At the SevenNet-0 (machine-learned potential) level, AlIn₃BP₅ in Cm shows a volume of the unit cell of 430.8 Å³, a number of formula units Z of 2 and a volume per atom of 21.54 Å³.
According to DFT (r2SCAN), NaTl-type LiCd in Fd-3m has a volume of the conventional unit cell (16 atoms) of 297.2 Å³.
According to r2SCAN+rVV10, the scandium tungsten arsenide ScWAs₃ in Pnma has a volume of the unit cell (Z = 4) of 363.8 Å³ and a volume per atom of 18.19 Å³.
At the DFT (PBE) level, CuGaTi2O6 in R3 shows a volume of the unit cell (hexagonal axes) of 314.3 Å³ and a number of formula units Z of 3.